First-principles data

InGa3P4 (P3m1); MACE-MPA-0 (machine-learned potential); unit-cell volume: 358.6 Å³; number of formula units Z: 2
iron iodate (R-3); r2SCAN+rVV10; cell volume (hexagonal axes, Z = 6): 1087 Å³
half-Heusler ScPtSb (F-43m); DFT (PBEsol); conventional cell volume (12 atoms): 251.5 Å³
Ge2Lu2NbTi (P-4m2); hybrid DFT (HSE06); volume of the unit cell (Z = 1): 120.9 Å³
Al8BaCa (Cmmm); DFT (PBE); volume of the unit cell: 450.9 Å³; number of formula units Z: 2
CSi10Sn (Cm); DFT (r2SCAN); conventional cell volume: 462.7 Å³; number of atoms in the cell: 24
AlAsGa3P2Sb (Amm2); DFT (PBEsol); conventional cell volume: 726.7 Å³; number of formula units Z: 4
B2CLi2Y (I4/mmm); AM05; unit cell volume: 151.3 Å³; number of atoms in the cell: 12
MoN3V2 (R32); OFR2; unit cell volume (hexagonal axes): 162.0 Å³; number of atoms in the cell: 18
Y3UOs4 (Im-3m); DFT (PBE); conventional cell volume (Z = 2): 314.7 Å³
H4MgNa2 (I4/mmm); r2SCAN+rVV10; conventional cell volume (14 atoms): 168.6 Å³
HfO8Ti2W (C222); DFT (PBEsol); cell volume (Z = 2): 296.5 Å³
Hf2Ti2Mn6BeSi (P-3m1); DFT (r2SCAN); unit cell volume: 175.2 Å³; number of atoms in the cell: 12
FeNa3O8P2 (C2/c); r2SCAN+U; conventional cell volume: 631.1 Å³; number of atoms in the cell: 56
GeHfIr (Pnma); DFT (PBEsol); volume of the unit cell: 194.4 Å³; number of formula units Z: 4
AlCu2GaSe4 (Aem2); DFT (r2SCAN); volume of the unit cell (32 atoms): 698.4 Å³